ordered PbSn2Te0.5S0.5Se2 (space group Cmmm, orthorhombic) | DFT-r2SCAN | conventional cell volume 686.1 Å³ | number of atoms in the cell 24
P2Cl13 (space group P-1, triclinic) | r2SCAN+rVV10 | conventional cell volume (Z = 1) 415.9 Å³ | volume per atom 27.73 Å³
SrTiO3 (space group P4mm) | DFT-PBE | conventional cell volume (5 atoms) 61.62 Å³ | volume per atom 12.32 Å³
MgPd2Ga intermetallic (space group Cmcm, orthorhombic) | r2SCAN+SOC | conventional cell volume (16 atoms) 239.2 Å³ | volume per atom 14.95 Å³
titanium gallium oxide (Ti6GaO) (space group R-3, rhombohedral) | DFT-r2SCAN | conventional cell volume (hexagonal axes, Z = 3) 360.7 Å³
lanthanum chromium phosphide (LaCr2P2) (space group I4/mmm, tetragonal) | DFT-PBEsol | conventional cell volume (10 atoms) 163.6 Å³
lead lanthanum titanium oxide (PbLa2TiO6) (space group R-3, rhombohedral) | DFT-PBEsol | conventional cell volume (hexagonal axes) 441.9 Å³ | number of atoms in the cell 30
calcium cerium iron nitride (CaCeFeN3) (space group P21/m, monoclinic) | DFT-r2SCAN | conventional cell volume 185.5 Å³ | number of formula units Z 2
MgV2(PO4)2 (space group C2/c) | r2SCAN+U | conventional cell volume (Z = 8) 1175 Å³
wolframite-type manganese molybdate | DFT-HSE06 | conventional cell volume 137.4 Å³ | number of formula units Z 2
Ge6Si6PoS23 (space group P1, triclinic) | r2SCANh | conventional cell volume (36 atoms) 859.7 Å³
B2NP (space group R3m, rhombohedral) | DFT-r2SCAN | conventional cell volume (hexagonal axes, Z = 3) 105.6 Å³ | volume per atom 8.798 Å³
Nb4SiC2 (space group P63/mmc, hexagonal) | DFT-r2SCAN | conventional cell volume 196.7 Å³ | number of atoms in the cell 14
GeAs2S2Te2 (space group Cm, monoclinic) | DFT-PBEsol | conventional cell volume (28 atoms) 714.7 Å³
Ti4Mo3 intermetallic (space group R-3m, rhombohedral) | DFT-r2SCAN | conventional cell volume (hexagonal axes, Z = 3) 337.3 Å³
alpha-boron suboxide | DFT-PBEsol | conventional cell volume (hexagonal axes) 306.2 Å³ | number of atoms in the cell 42